We ran PET-OMat-S (machine-learned potential) on TaVSe8 (P422) and found that its unit cell volume is 221.0 Å³ and its number of formula units Z is 1.
When Zn2Al3 (P-3m1) is calculated with HSE06, the unit cell volume (Z = 1) is 88.99 Å³.
When AgCdInPo3 (C2221) is calculated with r2SCAN+rVV10, the unit cell volume is 886.8 Å³ and the number of atoms in the cell is 24.
We ran MACE-MPA-0 (machine-learned potential) on CdHg3Sn4Se4 (P3m1) (remark: doubtful: it relaxed to a cell whose proportions differ from the given one's by over 8%) and found that its unit cell volume is 359.5 Å³ and its number of formula units Z is 1.